First-principles data

With r2SCAN+rVV10 with HSE06 band edges, we obtain for a substitutional bromine impurity at the selenium site (BrSe) in 1T-SnSe2 (space group P-3m1, no. 164) (optimal growth conditions for forming the defect) (remark: further charges may be stable) a formation energy ΔEf with the Fermi level at the center of the bandgap of 0.06 eV.